First-principles data

## La₄BiAs₂Te (P-1, No. 2)
DFT (r2SCAN) results
mean atomic volume: 32.5 A^3/atom

## BaSb₂F₁₂ (P-1, No. 2)
r2SCAN+rVV10 results
elastic shear modulus: 17.3 GPa
Young's modulus: 42.9 GPa
Poisson's ratio: 0.24
ρ_calc: 4.86 g/cm^3
bulk modulus B: 27.5 GPa
universal anisotropy index A^U: 0.80

## C7H6CoN4 (C2/c)
r2SCAN+rVV10 results
band gap pressure coefficient: -20.3 meV/GPa
calculated change in band gap per unit volumetric strain: 0.33 eV
calculated volume deformation potential of the minimum direct band gap: 0.35 eV
fractional change in magnetic moment per fractional change in volume: 0.02
bulk modulus B: 16.0 GPa

## Cu₂CdSiSe₂S₂ (C2, No. 5), Al-for-Si substitution, in the growth that favours it most
r2SCAN with HSE06 band edges results
defect formation enthalpy with the Fermi energy at midgap: 0.44 eV